HfZr$_3$Ru$_4$ (R-3m); r²SCAN; field gradient Vzz (Hf): -0.29 ×10²¹ V/m²; field gradient's asymmetry (Hf): 0.00; quadrupole coupling size (Hf): 23.9 MHz; highest NQR line (Hf): 5.12 MHz
Cs$_3$Tl$_2$MgBr$_9$ (P-3m1); r²SCAN+rVV10; field gradient Vzz (Tl): 1.61 ×10²¹ V/m²; field gradient's asymmetry (Tl): 0.00; field gradient Vzz (Mg): 0.06 ×10²¹ V/m²; field gradient's asymmetry (Mg): 0.00; quadrupole coupling size (Mg): 0.308 MHz; highest NQR line (Mg): 0.092 MHz
Ti$_3$GeN (Cmcm); r²SCAN; field gradient Vzz (Ge): 6.48 ×10²¹ V/m²; field gradient's asymmetry (Ge): 0.58; quadrupole coupling size (Ge): 30.7 MHz; highest NQR line (Ge): 4.97 MHz; field gradient Vzz (N): 0.82 ×10²¹ V/m²; field gradient's asymmetry (N): 0.78
BaYAgSe$_3$ (P2$_1$/m); r²SCAN+rVV10; field gradient Vzz (Y): -2.25 ×10²¹ V/m²; field gradient's asymmetry (Y): 0.99
FeNi5Sb (P4/mmm); r²SCAN; field gradient Vzz (Fe): -1.42 ×10²¹ V/m²; field gradient's asymmetry (Fe): 0.00; field gradient Vzz (Sb): -9.61 ×10²¹ V/m²; field gradient's asymmetry (Sb): 0.00; quadrupole coupling size (Sb): 126 MHz; highest NQR line (Sb): 37.9 MHz
LaCuF$_6$ (R-3m); r²SCAN; field gradient Vzz (La): 2.49 ×10²¹ V/m²; field gradient's asymmetry (La): 0.00; quadrupole coupling size (La): 12.4 MHz; highest NQR line (La): 2.66 MHz; field gradient Vzz (Cu): 0.139 ×10²¹ V/m²; field gradient's asymmetry (Cu): 0.01
Sr$_6$Ag$_5$Ga (Immm); r²SCAN; field gradient Vzz (Ga): 1.49 ×10²¹ V/m²; field gradient's asymmetry (Ga): 0.06; quadrupole coupling size (Ga): 6.18 MHz; highest NQR line (Ga): 3.09 MHz
MgPd8As2 (Cm); r²SCAN; field gradient Vzz (Mg): 1.87 ×10²¹ V/m²; field gradient's asymmetry (Mg): 0.06; quadrupole coupling size (Mg): 9.00 MHz; highest NQR line (Mg): 2.70 MHz; field gradient Vzz (As): -5.67 ×10²¹ V/m²; field gradient's asymmetry (As): 0.64
Co$_2$Ni (Pnma); r²SCAN; field gradient Vzz (Ni): -0.51 ×10²¹ V/m²; field gradient's asymmetry (Ni): 0.72; quadrupole coupling size (Ni): 2.00 MHz; highest NQR line (Ni): 1.08 MHz
Ag$_2$AlTe$_3$ (Cc); r²SCAN+rVV10; field gradient Vzz (Al): -0.75 ×10²¹ V/m²; field gradient's asymmetry (Al): 0.85; quadrupole coupling size (Al): 2.65 MHz; highest NQR line (Al): 0.719 MHz
TaNbNiP (P2$_1$/m); r²SCAN; field gradient Vzz (Ta): -3.48 ×10²¹ V/m²; field gradient's asymmetry (Ta): 0.56; quadrupole coupling size (Ta): 267 MHz; highest NQR line (Ta): 55.2 MHz; field gradient Vzz (Nb): -4.26 ×10²¹ V/m²; field gradient's asymmetry (Nb): 0.50
YRh$_3$SiB (P-6m2); r²SCAN; field gradient Vzz (Y): 4.82 ×10²¹ V/m²; field gradient's asymmetry (Y): 0.00; field gradient Vzz (Rh): 5.75 ×10²¹ V/m²; field gradient's asymmetry (Rh): 0.32; field gradient Vzz (Si): -2.54 ×10²¹ V/m²; field gradient's asymmetry (Si): 0.00
Na$_4$NpSe$_5$ (I4/m); r²SCAN+rVV10; field gradient Vzz (Na): 0.61 ×10²¹ V/m²; field gradient's asymmetry (Na): 0.05; quadrupole coupling size (Na): 1.54 MHz; highest NQR line (Na): 0.769 MHz
CoMn$_3$N$_4$ (I-42m); r²SCAN; field gradient Vzz (Co): 0.39 ×10²¹ V/m²; field gradient's asymmetry (Co): 0.00; quadrupole coupling size (Co): 3.96 MHz; highest NQR line (Co): 0.849 MHz; field gradient Vzz (N): -0.75 ×10²¹ V/m²; field gradient's asymmetry (N): 0.18
V$_2$WSi$_2$ (P4/mbm); r²SCAN; field gradient Vzz (Si): -2.20 ×10²¹ V/m²; field gradient's asymmetry (Si): 0.00
Na$_2$SiO$_2$(OH)$_2$·4H$_2$O (P-1); r²SCAN+rVV10; field gradient Vzz (Si): -2.97 ×10²¹ V/m²; field gradient's asymmetry (Si): 0.55
CuMg(SeO$_4$)$_2$ (P2$_1$/c); r²SCAN+U; field gradient Vzz (Cu): -17.0 ×10²¹ V/m²; field gradient's asymmetry (Cu): 0.12; quadrupole coupling size (Cu): 90.5 MHz; highest NQR line (Cu): 45.4 MHz; field gradient Vzz (Mg): -1.13 ×10²¹ V/m²; field gradient's asymmetry (Mg): 0.67
ScFeGe$_3$ (Pbcm); r²SCAN; field gradient Vzz (Sc): 0.87 ×10²¹ V/m²; field gradient's asymmetry (Sc): 0.79; quadrupole coupling size (Sc): 4.65 MHz; highest NQR line (Sc): 0.930 MHz; field gradient Vzz (Fe): -2.66 ×10²¹ V/m²; field gradient's asymmetry (Fe): 0.92
FeTh$_8$S$_{17}$ (C2/m); r²SCAN; field gradient Vzz (Fe): 17.2 ×10²¹ V/m²; field gradient's asymmetry (Fe): 0.29
LaCo$_2$GaC (Cmcm); r²SCAN; field gradient Vzz (C): -2.76 ×10²¹ V/m²; field gradient's asymmetry (C): 0.26
C10H9BrCuNS (P-1); r²SCAN+rVV10; field gradient Vzz (Br): -13.0 ×10²¹ V/m²; field gradient's asymmetry (Br): 0.73; quadrupole coupling size (Br): 97.2 MHz; highest NQR line (Br): 52.7 MHz
C$_4$H$_4$MnN$_8$O$_2$ (P2$_1$/c); r²SCAN+rVV10; field gradient Vzz (Mn): -2.30 ×10²¹ V/m²; field gradient's asymmetry (Mn): 0.67; quadrupole coupling size (Mn): 18.4 MHz; highest NQR line (Mn): 5.13 MHz; field gradient Vzz (O): 25.5 ×10²¹ V/m²; field gradient's asymmetry (O): 0.54
Ag$_7$Zn$_5$Sn (Imm2); r²SCAN; field gradient Vzz (Sn): 4.61 ×10²¹ V/m²; field gradient's asymmetry (Sn): 0.52
Mg$_3$ZnIn (C2/m); r²SCAN; field gradient Vzz (Zn): 1.07 ×10²¹ V/m²; field gradient's asymmetry (Zn): 0.56; quadrupole coupling size (Zn): 3.17 MHz; highest NQR line (Zn): 0.901 MHz; field gradient Vzz (In): 5.44 ×10²¹ V/m²; field gradient's asymmetry (In): 0.20